Computed values

- MgWO4 [C2/c]: r2SCAN+rVV10 Mg root mean square displacement (1D RMSD) at 298 K 0.087 Å, W root mean square displacement (1D RMSD) at 298 K 0.066 Å, O root mean square displacement (1D RMSD) at 298 K 0.087 Å
- rhombohedral Ir1 K2 Nd2 O7 [R3̄c]: r2SCAN meta-GGA K root mean square displacement (1D RMSD) at 298 K 0.116 Å, Nd root mean square displacement (1D RMSD) at 298 K 0.077 Å, Ir root mean square displacement (1D RMSD) at 298 K 0.067 Å, O root mean square displacement (1D RMSD) at 298 K 0.102 Å
- tetragonal Ag1 In1 Se4 Si1 [I4̄]: r2SCAN+rVV10 Ag root mean square displacement (1D RMSD) at 298 K 0.171 Å, In root mean square displacement (1D RMSD) at 298 K 0.124 Å, Si root mean square displacement (1D RMSD) at 298 K 0.114 Å, Se root mean square displacement (1D RMSD) at 298 K 0.129 Å
- tetragonal Cl2 Cu1 O2 Sr2 [I4/mmm]: r2SCAN meta-GGA Sr root mean square displacement (1D RMSD) at 298 K 0.086 Å, Cu root mean square displacement (1D RMSD) at 298 K 0.075 Å, O root mean square displacement (1D RMSD) at 298 K 0.089 Å, Cl root mean square displacement (1D RMSD) at 298 K 0.104 Å
- monoclinic Ba1 O8 P2 Zn2 [P2₁/c]: r2SCAN meta-GGA Ba root mean square displacement (1D RMSD) at 298 K 0.103 Å, Zn root mean square displacement (1D RMSD) at 298 K 0.101 Å, P root mean square displacement (1D RMSD) at 298 K 0.088 Å, O root mean square displacement (1D RMSD) at 298 K 0.121 Å
- hexagonal Ca2 Mo3 O8 [P6₃mc]: r2SCAN+U Ca root mean square displacement (1D RMSD) at 298 K 0.089 Å, Mo root mean square displacement (1D RMSD) at 298 K 0.074 Å, O root mean square displacement (1D RMSD) at 298 K 0.091 Å
- zinc-blende BeO: r2SCAN meta-GGA Be root mean square displacement (1D RMSD) at 298 K 0.063 Å, O root mean square displacement (1D RMSD) at 298 K 0.055 Å
- sarcopside-type Ni₃(PO₄)₂: r2SCAN+U Ni root mean square displacement (1D RMSD) at 298 K 0.070 Å, P root mean square displacement (1D RMSD) at 298 K 0.062 Å, O root mean square displacement (1D RMSD) at 298 K 0.078 Å